Computed values

Task: estimate the r2SCAN result for Ti3RuIr2 (P4/mmm).
Answer: absorption cross section per unit volume of a small sphere in water from 400 to 700 nm 7.9 μm²/μm³ and absorption cross section per unit volume of a small sphere in water from 700 to 1350 nm 4.9 μm²/μm³

Task: estimate the optB86b-vdW result for Pd₅AuAg₂ (P2/m).
Answer: V/N 15.7 Å3/atom

Q: What does r2SCAN+rVV10 give for La₂YMgO₅Cl (P2₁/c)?
A: The shear modulus μ is 50 GPa and the Young's modulus E is 127 GPa.

Q: What does r2SCAN+rVV10 give for YGeBi (Cmcm)?
A: The heat of formation is -0.68 eV atom⁻¹.

Q: What does r2SCAN+rVV10 give for Rb₃Ce₂BiSe₆ (C2/m)?
A: The largest local spin moment inside an integration sphere is 1.02 μ_B.

Task: estimate the r2SCAN result for Li₃AmAs₂ (P3̄m1).
Answer: zz component of the As electric-field-gradient tensor in its principal axis system 2.81 ×10²¹ V/m², As quadrupolar asymmetry parameter η_Q 0.00, size of the As NMR quadrupolar coupling C_Q 21.2 MHz and max. NQR freq. (As) 10.6 MHz

Q: What does r2SCAN give for TbPtSb (F4̄3m) (at T = 600 K)?
A: The phonon frequency below which 50% of the heat is carried for a grain size of 100 nm is 64 1/cm and the phonon frequency below which 90% of the heat is carried for a grain size of 100 nm is 146 1/cm.

Task: estimate the evGW0@r2SCAN result for Rb2HfCl4Br2 (I4/m).
Answer: calculated smallest direct gap 6.941 eV

Task: estimate the r2SCAN result for titanium phosphide (P6₃/mmc) (spin-orbit: if heavy).
Answer: lowest principal value of ρ_e-ph at 300 K from r2SCAN with any correction for spin-orbit interaction 24.41 μΩ-cm, ρ_max/ρ_min over directions (r2SCAN, SOC-corrected where applicable) 1.47, phonon-limited resistivity at 77 K from the Ziman formula (r2SCAN, including any spin-orbit correction) 2.09 μΩ-cm, (1/ρ)(dρ/dT) of the phonon-limited resistivity at 300 K in r2SCAN with any SOC correction 0.414 % per K, Drude relaxation time at 300 K (r2SCAN, with any spin-orbit correction) 21.8 fs and r²SCAN intraband plasma frequency with spin-orbit coupling correction, if any 2.86 eV

Q: What does PET-OMAD-S (machine-learned potential) give for WRhPt (Imm2)?
A: The lowest optical phonon frequency at Γ (imaginary shown as negative) is 109.7 1/cm.

Q: What does r2SCAN+U give for a (101̄4) slab of MnSc₂SnO₆ (R3) (O-terminated, with 2 O beneath, from the bulk band edges)?
A: The surface ionization potential is 6.09 eV.

Q: What does PBEsol+U give for potassium hypomanganate (I4̄2m)?
A: The magnetic moment per atom is 0.25 μ_B/atom.

Q: What does r2SCAN give for Co₅Pt (Cmmm)?
A: The magnetic moment per atom is 1.65 μ_B/atom.

Q: What does r2SCAN give for Li₄TlF₇ (F4̄3m)?
A: The c_V(298 K) is 0.663 J g⁻¹ K⁻¹.

Q: What does r2SCAN with HSE06 band edges give for Ho on the Pb site in pre-perovskite lead titanate (I4/m) (remark: further charges may be stable; 4f levels left out)?
A: The (0/1+) level relative to the valence band maximum is 3.37 eV.

Experimentally, USb2 (P4/nmm) has an ordered moment of 1.9 μB (ZrSiS type, for U).
Q: What does OFR2 give for uranium diantimonide (P4/nmm) (remark: not the ground state)?
A: The N(E) within ~0.2 eV of E_F is 1.725 states/eV per atom and the maximum local spin moment is 1.923 μ_B.